DFT results

HSE06 + SOC predicts that holes in C10H24BrN2NaO5 in C2 (remark: The holes are so heavy that they may hop rather than move in bands, which the calculation assumes) has a Seebeck coefficient (1e+18 cm⁻³ doping, 600 K) of 792 μV K⁻¹, a Seebeck coefficient (1e+19 cm⁻³ doping, 600 K) of 594 μV K⁻¹, a Seebeck coefficient (1e+20 cm⁻³ doping, 600 K) of 395 μV K⁻¹ and a Seebeck coefficient (1e+21 cm⁻³ doping, 600 K) of 191 μV K⁻¹.